Simulation summary

Y4SiAsSe2 [P2/m] was studied in r²SCAN, where its ε_2^inter(3 eV) equals 8.0 and its ε_2^inter(5 eV) equals 7.3.
Within r²SCAN+rVV10, La1 Te2 Y1 [R3m, no. 160] is found to have an ε_2^inter(0.5 eV) of 41, an ε_2^inter(0.75 eV) of 57, an ε_2^inter(1 eV) of 34, an ε_2^inter(1.25 eV) of 17, an ε_2^inter(1.5 eV) of 6.9 and an ε_2^inter(2 eV) of 3.9.
Within r²SCAN, Ag1 Au3 Ba2 In4 [P-4m2, no. 115] is found to have an ε_2^inter(0.5 eV) of 64, an ε_2^inter(0.75 eV) of 31, an ε_2^inter(1 eV) of 28, an ε_2^inter(1.25 eV) of 27, an ε_2^inter(1.5 eV) of 26 and an ε_2^inter(2 eV) of 15.
Zr5Si [Cmmm] was studied in r²SCAN, where its ε_2^inter(3 eV) equals 17 and its ε_2^inter(5 eV) equals 9.3.
Within r²SCAN, As2 Pd1 Sr1 [Cmcm, no. 63] is found to have an ε_2^inter(0.5 eV) of 65, an ε_2^inter(0.75 eV) of 38, an ε_2^inter(1 eV) of 26, an ε_2^inter(1.25 eV) of 16, an ε_2^inter(1.5 eV) of 11 and an ε_2^inter(2 eV) of 8.8.
Within r²SCAN, LaPdGa2 [R-3m] is found to have an ε_2^inter(3 eV) of 9.1 and an ε_2^inter(5 eV) of 9.5.
Mg2Ag8Zn [Imm2] was studied in r²SCAN, where its ε_2^inter(0.5 eV) equals 105, its ε_2^inter(0.75 eV) equals 39, its ε_2^inter(1 eV) equals 19, its ε_2^inter(1.25 eV) equals 12, its ε_2^inter(1.5 eV) equals 13 and its ε_2^inter(2 eV) equals 4.6.
Within r²SCAN, Ge3 Sc1 [Pm-3m, no. 221] is found to have an ε_2^inter(3 eV) of 17 and an ε_2^inter(5 eV) of 7.3.
Within r²SCAN, Ag4 Ba3 Ge4 [Immm, no. 71] is found to have an ε_2^inter(0.5 eV) of 40, an ε_2^inter(0.75 eV) of 27, an ε_2^inter(1 eV) of 19, an ε_2^inter(1.25 eV) of 15, an ε_2^inter(1.5 eV) of 11 and an ε_2^inter(2 eV) of 11.
LaCu [Pnma] was studied in r²SCAN, where its ε_2^inter(0.5 eV) equals 66, its ε_2^inter(0.75 eV) equals 55, its ε_2^inter(1 eV) equals 47, its ε_2^inter(1.25 eV) equals 43, its ε_2^inter(1.5 eV) equals 35 and its ε_2^inter(2 eV) equals 16.
LaPtIn4 [Cmcm] was studied in r²SCAN, where its ε_2^inter(3 eV) equals 13 and its ε_2^inter(5 eV) equals 6.7.
B1 Co3 Y1 Zn1 [P6/mmm, no. 191] was studied in r²SCAN, where its ε_2^inter(3 eV) equals 11 and its ε_2^inter(5 eV) equals 7.9.
Within r²SCAN, Au6 Pd1 Zn5 [Cmmm, no. 65] is found to have an ε_2^inter(0.5 eV) of 116, an ε_2^inter(0.75 eV) of 63, an ε_2^inter(1 eV) of 25, an ε_2^inter(1.25 eV) of 12, an ε_2^inter(1.5 eV) of 8.3 and an ε_2^inter(2 eV) of 8.7.
Al1 Ga1 Mg4 Ni2 [P-6m2, no. 187] was studied in r²SCAN, where its ε_2^inter(0.5 eV) equals 28, its ε_2^inter(0.75 eV) equals 29, its ε_2^inter(1 eV) equals 15, its ε_2^inter(1.25 eV) equals 13, its ε_2^inter(1.5 eV) equals 25 and its ε_2^inter(2 eV) equals 20.
B12 Tb1 [Fm-3m, no. 225] was studied in r²SCAN, where its ε_2^inter(0.5 eV) equals 6.3, its ε_2^inter(0.75 eV) equals 6.2, its ε_2^inter(1 eV) equals 6.1, its ε_2^inter(1.25 eV) equals 2.4, its ε_2^inter(1.5 eV) equals 1.3 and its ε_2^inter(2 eV) equals 5.8.
Within r²SCAN, Ga4 Ir3 La2 Pd1 [P-4m2, no. 115] is found to have an ε_2^inter(3 eV) of 13 and an ε_2^inter(5 eV) of 7.2.